We ran Boltzmann equation in the hybrid HSE06 on rhombohedral NiPtO3 (R-3) (temperature: 300) and found that its average phonon linewidth-to-frequency ratio at 300 K from the Boltzmann transport equation with HSE06 is 0.81 % and its relative weight of the Wigner coherence term in κ_lat at 300 K (BTE with the HSE06 hybrid functional) is 0.70 %.

When nitrogen incorporated on the oxygen sublattice in monoclinic Al4TiO8 (C2/m) (4i position, fractional coordinates 0.44, 0, 0.08) is calculated with r²SCAN with HSE06 band edges (remark: further charges may be stable), the zero-phonon line energy E_ZPL for capture of an electron by the defect with charge 0 is 2.12 eV, the lattice relaxation energy for electron capture by the 0 charge state is 1.43 eV, the average vibrational quantum for electron capture by a centre of charge 0 is 73 meV, the lower-bound Huang-Rhys factor for capture of an electron by the defect with charge 0 is 19.5 and the classical activation energy for non-radiative electron capture by a centre of charge 0 is 0.08 eV.

We ran r²SCAN+rVV10 on ErAs(100) with a TmTl(100) overlayer and found that its interface separation energy is 1.97 J m-2, its closest atomic contact across the interface is 2.75 Å and its work function difference (TmTl minus ErAs) is -0.60 eV.

When orthorhombic ordered Sr0.5Ca0.5ZrO3 (Imm2) (at the lattice parameters of SrCaTi2O6) is calculated with PBEsol, the lowest optical-branch frequency at the BZ center (negative for an imaginary mode) is -109.4 cm⁻¹.

When tetragonal Ta8Al (I4/mmm) (+1% equibiaxial strain in (001)) is calculated with PET-OMAD-S (machine-learned potential), the volume is 17.6 Å³/atom.

We ran PBEsol on trigonal SrCa2F6 (P-31m) (+0.8% equibiaxial strain in (0001)) and found that its volume is 16.6 Å³/atom.

When monoclinic FrTlF2 (C2/m) is calculated with r2SCAN, the linear pressure coefficient of E_g is 1.9 meV/GPa, the calculated ∂E_g/∂(ln V) is -0.03 eV, the calculated a_V (lowest direct gap) is 0.03 eV and the B is 14.5 GPa.

When tetragonal Li2ReF6 (P4_2/mnm) is calculated with r2SCAN, the magnitude of C_Q(Re) is 370 MHz and the maximum rhenium nuclear quadrupole resonance (NQR) frequency is 101 MHz.

We ran r²SCAN with HSE06 band edges on Fe on Ga's site in GaPSeS3 (P1) (in the growth that favours it most) (remark: further charges may be stable) and found that its formation energy (E_F = E_g/2) is 0.28 eV.

We ran r²SCAN+DMFT at 600 K with a fixed double counting on Zr4MnRh3 (Im-3m) (double counting: fixed, bands: r2scan, kelvin: 600) and found that its magnetic-ion contribution to the states at the poorer edge of the DMFT gap (0 if there is no gap or a wide band sets it) is 0.00 %.

When trigonal U3O8 (P-31m) is calculated with vdW-DF-cx+U+SOC, the maximum local spin moment is 0.585 μB and the magnitude of the largest atomic orbital magnetic moment is 1.443 μB.

We ran r2SCAN on tetragonal V2Ni9Ag (P4/mmm) and found that its volume is 11.2 Å³/atom.

When Co12Zn4N3 (Im-3m) is calculated with r2SCAN, the E_form is 0.00 eV/atom.

We ran PBEsol on a (001)-oriented tetragonal Ba2Sc8Ir5Pd3 surface (I4/mmm) and found that its work function Φ is 2.36 eV.

When tetragonal FePt4Pd3 (I4/mmm) is calculated with LDA, the DOS within ~0.2 eV of E_F is 2.123 states/eV per atom and the maximum local spin moment is 0.000 μB.

We ran r2SCAN on orthorhombic Y3Cu4Ge4 (Immm) and found that its product of resistivity and electron mean free path along the least favourable axis is 28.6 ×10⁻¹⁶ Ω m².